First-principles data

Formula  Space group  Method  Absorption cross section per unit volume of a small sphere in water from 400 to 700 nm [μm²/μm³]  Absorption cross section per unit volume of a small sphere in water from 700 to 1350 nm [μm²/μm³]
Mg<sub>2</sub>InGa<sub>8</sub>  P4/mmm  r²SCAN  4.4  1.3
Mg<sub>5</sub>In<sub>2</sub>Al  I4/mmm  r²SCAN  5.5  1.8
Sc<sub>5</sub>Sn<sub>3</sub>S  P6<sub>3</sub>/mcm  r²SCAN  16  5.3
Ru<sub>2</sub>WGa  Fm-3m  r²SCAN  4.5  3.7
Cu<sub>5</sub>Au<sub>6</sub>Zn  P2/m  r²SCAN  30  1.0
YNi<sub>4</sub>Pd  F-43m  r²SCAN  18  3.9
Pd<sub>6</sub>Pt<sub>2</sub>Cu  C2/m  r²SCAN  16  2.5
ordered Hf<sub>0.5</sub>Ti<sub>0.5</sub>Mo<sub>7</sub>  Cmmm  r²SCAN  9.8  3.6
TaVIrPt  Pmmm  r²SCAN  9.3  4.5
Hf3Pd12Al  P4/mmm  r²SCAN  7.9  2.1
Y6CuSe5  C2/m  r²SCAN  26  10
Sc6Ru5Au  Immm  r²SCAN  16  7.6
BaCuIn2  Cmcm  r²SCAN  16  6.5
SrCuZnAl  R3m  r²SCAN  29  6.2
ThSi  Pnma  r²SCAN  15  4.2
Y<sub>2</sub>Cu<sub>4</sub>AuGa<sub>3</sub>  P-4m2  r²SCAN  31  3.1
ordered ScPt<sub>2</sub>Ga<sub>0.5</sub>Al<sub>0.5</sub>  P4/mmm  r²SCAN  29  2.8
Ti<sub>2</sub>RhPt  P4/mmm  r²SCAN  13  4.6
HfSn  P2<sub>1</sub>3  r²SCAN  15  6.8
Hf3Co2Rh  P4/mmm  r²SCAN  12  8.4
BaPd<sub>2</sub>SbP  I4/mmm  r²SCAN  21  10
Zr<sub>4</sub>IrCu<sub>3</sub>  R-3m  r²SCAN  21  4.6
LaYCu<sub>2</sub>GeSi  P3m1  r²SCAN  18  4.7
Mg<sub>2</sub>Zn<sub>11</sub>  Pm-3  r²SCAN  5.4  2.5
Zr<sub>2</sub>MnIr  P4/mmm  r²SCAN  15  4.1
Ca<sub>2</sub>Pt<sub>4</sub>CuGe<sub>3</sub>  P-4m2  r²SCAN  24  6.0
LaSc3Co  Pm-3m  r²SCAN  14  7.3
TiNb<sub>5</sub>Ru<sub>10</sub>B<sub>4</sub>  P4/m  r²SCAN  5.8  1.7
TiVRuSn  F-43m  r²SCAN  5.7  0.58
YZn<sub>2</sub>In  Pmma  r²SCAN  13  4.5
HgGaSbTe  R3m  r2SCAN+rVV10  9.8  1.9
AuInTe  P3m1  r2SCAN+rVV10  13  4.1